Computed values

Compound	Space group	System	Functional	Remark	Result
Ca4Ta6O19	I23	-	r2SCAN	signs depend on the cell's orientation	second harmonic generation (SHG) coefficient d14 -2.05 pm/V
NbRu2Pt	P4/mmm, #123	-	r2SCAN	-	real part of the dielectric function at 633 nm 12; imaginary relative permittivity (2nk) at 633 nm 45
FeC6H2O4N2·2H2O	P-1, #2	-	r2SCAN+rVV10	-	RMS atomic displacement (H, a axis, 298 K) 0.183 Å; r.m.s. amplitude of vibration of hydrogen parallel to the b axis at 298 K 0.169 Å; H c-axis RMS displacement at 298 K 0.162 Å
ScPt3	R-3m, #166	neutral Sc vacancy	r2SCAN	-	vacancy-induced change in total magnetic moment 0.00 μ_B